| formula | space group | system | theory | remark | result |
|---|---|---|---|---|---|
| Fe4Ga | No. 87 | - | r2SCAN meta-GGA | - | log moment slope with log volume 0.73; hydrostatic bulk modulus 148 GPa |
| Ti6CN2 | No. 136 | - | r2SCAN meta-GGA | - | density 4.82 g/cm³; energy above competing phases -3 meV/atom; cohesive energy 6.26 eV/atom; states at Fermi level 0.47 per eV per atom |
| C6H6N4O3Pb | No. 2 | S replacing O (SO), site 2i at 0.19 0.34 0.51, in equilibrium with the phases into which the crystal would decompose | r2SCAN+rVV10 with HSE06 band edges | further charges may be stable | formation energy with Fermi level at valence band top (charge +1) 0.86 eV; formation energy with Fermi level at valence band top (charge 0) 1.57 eV |
| MgGe2O5 | No. 2 | Ge monovacancy (VGe), site 2i at 0.31 0.68 0.76 | r2SCAN with HSE06 band edges | further charges may be stable | transition level above valence band (-3/-4) 2.82 eV; transition level below conduction band (-3/-4) 1.84 eV |
| Y5Ru3Ga2 | No. 199 | - | r2SCAN meta-GGA | - | states at the Fermi level 0.57 per eV per atom |
| Hf5Ru6Ga | No. 71 | - | r2SCAN meta-GGA | - | resistivity times mean free path along worst axis 26.3 ×10⁻¹⁶ Ω m² |
| C8H12Br4Se | No. 2 | - | r2SCAN+rVV10 shifted to the HSE06 gap | - | refractive index at 589 nm (at 29° from a) 1.83; refractive index at 589 nm (at 17° from b) 1.90; refractive index at 589 nm (perpendicular to the ab plane) 2.59 |
| C6H8N2S4 | No. 14 | - | r2SCAN+rVV10 | - | nearest neighbours (C–H) 1.09 Å; nearest neighbours (C–N) 1.29 Å; nearest neighbours (C–S) 1.75 Å |
| NaDySe2 | No. 166 | - | r2SCAN+rVV10 | - | hole mass (in the ab plane) 0.55 m_e; hole mass (along c) 2.6 m_e |
| ScNiAlN | No. 129 | - | MS-B86bl | - | density of states within about 0.2 eV of the Fermi level 0.374 states/eV per atom |
| FrCdCmSe3 | No. 63 | - | r2SCAN+rVV10 | - | sizes of spin moments (with spin-orbit coupling, Cm) 6.59 μB |
| film of hexagonal Ti (0001) on fcc Au (111) | - | - | r2SCAN+rVV10 | - | work of separation 4.47 J/m²; shortest distance across 2.76 Å; contact potential -0.545 eV |
| YSc3C2Se2 | No. 156 | - | r2SCAN meta-GGA | - | states at the Fermi level per eV per atom of its element (Y 4d) 0.051; states at the Fermi level per eV per atom of its element (Sc 3d) 0.045; states at the Fermi level per eV per atom of its element (C 2p) 0.017; states at the Fermi level per eV per atom of its element (Se 4p) 0.024 |
| Ba5SrO6 | No. 12 | La replacing Ba (LaBa), site 4g at 0 0.34 0 | HSE06 hybrid DFT | - | transition level above valence band (+1/0) 3.48 eV; transition level below conduction band (+1/0) 0.00 eV |
| C12H11Cl2N3Zn | No. 2 | - | r2SCAN+rVV10 | - | field gradient Vzz (Zn) -3.98 ×10²¹ V/m²; field gradient's asymmetry (Zn) 0.62; quadrupole coupling size (Zn) 11.7 MHz; highest NQR line (Zn) 3.30 MHz |
| C7Ge4Si | No. 156 | - | PET-OMat-S (machine-learned potential) | doubtful: the cell is unstable against strain in DFT | bulk modulus 120 GPa |
| Zr4C2AsS | P-6m2 | - | r2SCAN meta-GGA | - | states at the Fermi level 0.37 per eV per atom |
| Ca2SnI6 | P-31m | - | r2SCAN+rVV10 | - | distance to the next valence band 1.09 eV |
| TlAtBr2 | No. 166 | - | r2SCAN+rVV10 | - | electron density of states mass 1.6 m_e; effective density of conduction states at 300 K 5.1e+19 per cm³; distance to the next conduction band 2.85 eV; hole mass 2.5 m_e; hole density of states mass 5.9 m_e; effective density of valence states at 300 K 3.6e+20 per cm³ |
| Na2TlSbBr6 | No. 146 | - | HSE06 hybrid DFT | - | calculated least direct gap 3.30 eV; calculated band gap with spin-orbit coupling 2.84 eV; calculated least direct gap with spin-orbit coupling 2.86 eV |
| Ba2Ir3PtSb4 | No. 115 | - | r2SCAN meta-GGA | - | states at Fermi level with spin-orbit coupling 0.53 per eV per atom |
| Co3ZnGa2 | No. 123 | (1 1 0) facet, outermost layer Co3ZnGa2, subsurface Co3ZnGa2 | r2SCAN meta-GGA | - | surface energy 1.65 J/m2 |
| ZrNb2Ti3Ge2Si | No. 38 | -2.4% biaxial strain in the (010) plane | r2SCAN meta-GGA | - | longest distance from Ge to its first shell of neighbours 2.809 Å; strain normal to the (010) plane 1.717 % |
| CaRhSn2 | No. 63 | - | r2SCAN meta-GGA | - | energy of formation -0.70 eV/atom |